DFT results

1. ordered W₀.₂₅Mo₀.₇₅ in #10: PET-OMat-S (machine-learned potential) unit cell volume (4 atoms) 63.55 Å³
2. TaOI₂Br in #12: HSE06+D3 volume of the conventional unit cell (20 atoms) 561.6 Å³